{"formula": "calcium magnesium tin selenide CaMgSn2Se4", "sg": "P2/m", "xc": "r2SCAN+rVV10", "mean Bader basin volume (Ca) [Å³]": 13.6, "mean Bader basin volume (Mg) [Å³]": 6.8, "mean Bader basin volume (Sn) [Å³]": 23.3, "mean Bader basin volume (Se) [Å³]": 34.0}
{"formula": "cesium uranium oxide CsUO3", "sg": "Pm-3m", "xc": "r2SCAN+U", "mean Bader basin volume (Cs) [Å³]": 27.4, "mean Bader basin volume (U) [Å³]": 15.5, "mean Bader basin volume (O) [Å³]": 13.9}
{"formula": "cesium uranium selenide CsUSe3", "sg": "Pm-3m", "xc": "r2SCAN+rVV10", "mean Bader basin volume (Cs) [Å³]": 36.6, "mean Bader basin volume (U) [Å³]": 19.6, "mean Bader basin volume (Se) [Å³]": 35.3}
{"formula": "cobalt palladium selenide CoPd2Se6", "sg": "C2/m", "xc": "r2SCAN+rVV10", "mean Bader basin volume (Co) [Å³]": 10.4, "mean Bader basin volume (Pd) [Å³]": 15.4, "mean Bader basin volume (Se) [Å³]": 24.3}
{"formula": "Tl4TeBr2", "sg": "I-42d", "xc": "r2SCAN+rVV10", "mean Bader basin volume (Tl) [Å³]": 31.2, "mean Bader basin volume (Te) [Å³]": 42.2, "mean Bader basin volume (Br) [Å³]": 34.7}
{"formula": "CaUSbO2", "sg": "I4mm", "xc": "r2SCAN", "mean Bader basin volume (Ca) [Å³]": 13.0, "mean Bader basin volume (U) [Å³]": 19.0, "mean Bader basin volume (Sb) [Å³]": 41.3, "mean Bader basin volume (O) [Å³]": 12.8}
{"formula": "cesium silver gadolinium bromide Cs2AgGdBr6", "sg": "Fm-3m", "xc": "r2SCAN+rVV10", "mean Bader basin volume (Cs) [Å³]": 40.7, "mean Bader basin volume (Ag) [Å³]": 19.1, "mean Bader basin volume (Gd) [Å³]": 16.7, "mean Bader basin volume (Br) [Å³]": 39.0}
{"formula": "lead lanthanum bromide PbLaBr5", "sg": "P21/m", "xc": "r2SCAN+rVV10", "mean Bader basin volume (Pb) [Å³]": 25.1, "mean Bader basin volume (La) [Å³]": 21.4, "mean Bader basin volume (Br) [Å³]": 36.8}
{"formula": "olivine FePO4", "sg": "Pnma", "xc": "r2SCAN+U", "mean Bader basin volume (Fe) [Å³]": 7.9, "mean Bader basin volume (P) [Å³]": 2.8, "mean Bader basin volume (O) [Å³]": 13.9}
{"formula": "KBaGdMo3O12", "sg": "C2", "xc": "r2SCAN", "mean Bader basin volume (K) [Å³]": 18.5, "mean Bader basin volume (Ba) [Å³]": 23.9, "mean Bader basin volume (Gd) [Å³]": 14.2, "mean Bader basin volume (Mo) [Å³]": 10.1, "mean Bader basin volume (O) [Å³]": 15.5}
{"formula": "Li2CuF5", "sg": "C2/c", "xc": "r2SCAN", "mean Bader basin volume (Li) [Å³]": 3.0, "mean Bader basin volume (Cu) [Å³]": 7.0, "mean Bader basin volume (F) [Å³]": 13.5}
{"formula": "MgGeBr4", "sg": "C2/m", "xc": "r2SCAN+rVV10", "mean Bader basin volume (Mg) [Å³]": 6.0, "mean Bader basin volume (Ge) [Å³]": 17.3, "mean Bader basin volume (Br) [Å³]": 36.0}
{"formula": "Mg12Pd6Ga", "sg": "R-3", "xc": "r2SCAN", "mean Bader basin volume (Mg) [Å³]": 7.6, "mean Bader basin volume (Pd) [Å³]": 37.1, "mean Bader basin volume (Ga) [Å³]": 27.1}
{"formula": "intermetallic Nb2Rh4Zn3", "sg": "C2/m", "xc": "r2SCAN", "mean Bader basin volume (Nb) [Å³]": 12.8, "mean Bader basin volume (Rh) [Å³]": 17.1, "mean Bader basin volume (Zn) [Å³]": 12.1}
{"formula": "intermetallic Ba5Pd2", "sg": "C2/c", "xc": "r2SCAN", "mean Bader basin volume (Ba) [Å³]": 41.7, "mean Bader basin volume (Pd) [Å³]": 46.2}
{"formula": "intermetallic CaAgIn6", "sg": "Cmmm", "xc": "r2SCAN", "mean Bader basin volume (Ca) [Å³]": 14.7, "mean Bader basin volume (Ag) [Å³]": 24.0, "mean Bader basin volume (In) [Å³]": 27.2}
{"formula": "lanthanum niobium oxide La3Nb8O24", "sg": "C2/m", "xc": "r2SCAN", "mean Bader basin volume (La) [Å³]": 16.9, "mean Bader basin volume (Nb) [Å³]": 9.2, "mean Bader basin volume (O) [Å³]": 14.6}
{"formula": "FrZnCmS3", "sg": "Cmcm", "xc": "r2SCAN+rVV10", "mean Bader basin volume (Fr) [Å³]": 41.2, "mean Bader basin volume (Zn) [Å³]": 13.1, "mean Bader basin volume (Cm) [Å³]": 19.2, "mean Bader basin volume (S) [Å³]": 32.0}
{"formula": "intermetallic Zr2PdPt", "sg": "Pmn21", "xc": "r2SCAN", "mean Bader basin volume (Zr) [Å³]": 14.1, "mean Bader basin volume (Pd) [Å³]": 22.2, "mean Bader basin volume (Pt) [Å³]": 25.8}
{"formula": "intermetallic La3Au4Zn7", "sg": "C2/m", "xc": "r2SCAN", "mean Bader basin volume (La) [Å³]": 21.6, "mean Bader basin volume (Au) [Å³]": 25.8, "mean Bader basin volume (Zn) [Å³]": 16.1}
{"formula": "C10H7N3O", "sg": "P-1", "xc": "r2SCAN+rVV10", "mean Bader basin volume (C) [Å³]": 9.5, "mean Bader basin volume (H) [Å³]": 5.3, "mean Bader basin volume (O) [Å³]": 14.2, "mean Bader basin volume (N) [Å³]": 17.9}
{"formula": "intermetallic SrMg8Ga4", "sg": "I4/mmm", "xc": "r2SCAN", "mean Bader basin volume (Sr) [Å³]": 21.5, "mean Bader basin volume (Mg) [Å³]": 10.3, "mean Bader basin volume (Ga) [Å³]": 40.5}
{"formula": "C8H8N2", "sg": "P212121", "xc": "r2SCAN+rVV10", "mean Bader basin volume (C) [Å³]": 10.3, "mean Bader basin volume (H) [Å³]": 6.1, "mean Bader basin volume (N) [Å³]": 13.7}
{"formula": "yttrium silver indium germanide Y3AgIn3Ge2", "sg": "P-62m", "xc": "r2SCAN", "mean Bader basin volume (Y) [Å³]": 17.2, "mean Bader basin volume (Ag) [Å³]": 22.3, "mean Bader basin volume (In) [Å³]": 24.7, "mean Bader basin volume (Ge) [Å³]": 28.7}